Simulation summary

* CsLiHg2Cl6 (R-3): r²SCAN+rVV10 shifted to the HSE06 gap absorption threshold for vertical transitions at α = 1 μm⁻¹ 4.36 eV, calculated offset of the absorption onset above the band gap 0.45 eV, absorption threshold for vertical transitions at α = 10 μm⁻¹ 4.79 eV, α$_{dir}$(589 nm) 0.00 per μm, theoretical maximum power conversion efficiency of a 0.5 μm thick solar cell from direct absorption 0.0 %